r²SCAN run on URb2Cs3O6 (space group C2/m, monoclinic) finished: electron occupation of the 5p subshell per cesium atom = 5.9, band center ε_5p − EF of occupied Cs states = -7.96 eV, electron occupation of the 4p subshell per rubidium atom = 6.0, band center ε_4p − EF of occupied Rb states = -9.96 eV, electron occupation of the 6d subshell per uranium atom = 1.8, band center ε_6d − EF of occupied U states = -2.57 eV